DFT results

Calculations on ScIr₃ in P4/mmm with r2SCAN yield a volume per atom of 15 A^3/atom.